DFT results

With r2SCAN, we obtain for HgPtLi$_4$Ge$_2$ (P-4m2) a unit-cell volume (Z = 1) of 119.8 Å³.
With r2SCAN, we obtain for beta-Gd$_2$B$_4$O$_9$ a conventional cell volume of 283.8 Å³ and a number of atoms in the cell of 30.
With MACE-MPA-0 (machine-learned potential), we obtain for GaPdRhCa$_2$ (Imm2) a unit cell volume (10 atoms) of 214.8 Å³ and a volume per atom of 21.48 Å³.
With r2SCAN+U, we obtain for TcNiO$_3$ (R3c) a unit cell volume (hexagonal axes, 30 atoms) of 313.2 Å³ and a volume per atom of 10.44 Å³.